compound, symmetry, case, method, result
Be2SnGeAs4, I-4, electrons, HSE06 + SOC, "highest power factor over relaxation time (with a coefficient of at least 100 microvolt per K, 300 K) 9.1 ×10¹⁰ W/(m K² s); highest power factor over relaxation time (with a coefficient of at least 100 microvolt per K, 600 K) 36 ×10¹⁰ W/(m K² s)"
CuPt-ordered AsGa₂P, -, CB electrons, r2SCAN + SOC, highest power factor over relaxation time (300 K) 20 ×10¹⁰ W/(m K² s); highest power factor over relaxation time (600 K) 71 ×10¹⁰ W/(m K² s); highest power factor over relaxation time (900 K) 140 ×10¹⁰ W/(m K² s)
tetragonal LaO₄V, No. 125, hole-type charge carriers, r2SCAN + SOC, highest power factor over relaxation time (300 K) 29 ×10¹⁰ W/(m K² s); highest power factor over relaxation time (600 K) 47 ×10¹⁰ W/(m K² s); highest power factor over relaxation time (900 K) 51 ×10¹⁰ W/(m K² s)
Zn2SiSe4, I-42m, electrons, r2SCAN + SOC, "highest power factor over relaxation time (with a coefficient of at least 100 microvolt per K, 300 K) 2.1 ×10¹⁰ W/(m K² s); highest power factor over relaxation time (with a coefficient of at least 100 microvolt per K, 600 K) 5.8 ×10¹⁰ W/(m K² s)"